Calculated properties

Within r²SCAN+rVV10, NaNbV2O8 (C2/m) is found to have a net spin moment of 0.00 μB/atom.
Within PBE, Ag5 S1 Te2 (Fmmm, no. 69) is found to have a net spin moment of 0.00 μB/atom.
Fe1 P2 W1 (P63/mmc, no. 194) was studied in r²SCAN, where its net spin moment equals 0.00 μB/atom.
Cl7 Cu4 Li9 (Cmmm, no. 65) was studied in optB86b-vdW, where its net spin moment equals 0.00 μB/atom.